Within PBEsol+DMFT, NbCo2Pt (P4/mmm, #123) (on the lattice of VCo2Pt) is found to have an electronic specific heat coefficient C_el/T of 14.932 mJ/(mol K²).

Co2Pt3 (C2/m, #12) was studied in PBEsol+DMFT, where its electronic specific heat coefficient C_el/T equals 75.75 mJ/(mol K²).

Within PBEsol+DMFT, TiNb2Mo (Fm-3m) is found to have an electronic specific heat coefficient C_el/T of 16.964 mJ/(mol K²).

1T-niobium(IV) telluride (NbTe2) was studied in PBEsol+DMFT, where its electronic specific heat coefficient C_el/T equals 5.637 mJ/(mol K²). As measured, NbTe2 (C2/m) has a Sommerfeld coefficient of 3 mJ/(mol K²).

Within PBEsol+DMFT, Ti6GaN (R-3, #148) is found to have an electronic specific heat coefficient C_el/T of 25.024 mJ/(mol K²).

Sc2Ni2Si (Immm, #71) was studied in PBEsol+DMFT, where its electronic specific heat coefficient C_el/T equals 10.265 mJ/(mol K²).

Within PBEsol+DMFT, Cr2B3 (Cmcm, #63) is found to have an electronic specific heat coefficient C_el/T of 10.595 mJ/(mol K²).

Within PBEsol+DMFT, ScTi (P-3m1) (2 + 2 superlattice) is found to have an electronic specific heat coefficient C_el/T of 9.906 mJ/(mol K²).

Ca2CrO4 (I4/mmm, #139) (+3% shear strain between [110] and [001]) was studied in PBEsol+DMFT, where its electronic specific heat coefficient C_el/T equals 37.170 mJ/(mol K²).

Within PBEsol+DMFT, TiW2Mn (P4/nmm) is found to have an electronic specific heat coefficient C_el/T of 5.752 mJ/(mol K²).

Within PBEsol+DMFT, Hf2Mn3Fe (R-3m, #166) (+2.25% biaxial strain in the (10-10) plane) is found to have an electronic specific heat coefficient C_el/T of 52.200 mJ/(mol K²).

Rh5Ni (P4/mmm, #123) (-1% uniaxial strain along [001]) was studied in PBEsol+DMFT, where its electronic specific heat coefficient C_el/T equals 27.336 mJ/(mol K²).